Calculations on a film of MgTe<sub>2</sub>O<sub>5</sub>(001) [Pbcn] on SrSiO<sub>3</sub>(11-1) [C2/c] with r²SCAN+rVV10 with HSE06 band edges yield a VBO (MgTe<sub>2</sub>O<sub>5</sub> relative to SrSiO<sub>3</sub>) of 2.49 eV and a CBO (MgTe<sub>2</sub>O<sub>5</sub> relative to SrSiO<sub>3</sub>) of -0.70 eV. Calculations on a film of ZrO<sub>2</sub>(210) [Pca2<sub>1</sub>] on AgCoO<sub>2</sub>(0001) [P6<sub>3</sub>/mmc] with r²SCAN+rVV10 with HSE06 band edges yield a VBO (ZrO<sub>2</sub> relative to AgCoO<sub>2</sub>) of -2.93 eV and a CBO (ZrO<sub>2</sub> relative to AgCoO<sub>2</sub>) of -0.226 eV. Calculations on a film of BeO(11-20) [P6<sub>3</sub>mc] on Ga<sub>3</sub>PO<sub>7</sub>(11-20) [R3m] with r²SCAN+rVV10 with HSE06 band edges yield a VBO (BeO relative to Ga<sub>3</sub>PO<sub>7</sub>) of 0.13 eV and a CBO (BeO relative to Ga<sub>3</sub>PO<sub>7</sub>) of 4.26 eV. Calculations on I-42d ZnSnAs2(110) on I-42d CuGaTe2(110) with r²SCAN+rVV10 with dielectric-dependent hybrid r²SCAN band edges (remark: not checked against measurements) yield a VBO (ZnSnAs<sub>2</sub> relative to CuGaTe<sub>2</sub>) of -0.19 eV and a CBO (ZnSnAs<sub>2</sub> relative to CuGaTe<sub>2</sub>) of -0.70 eV.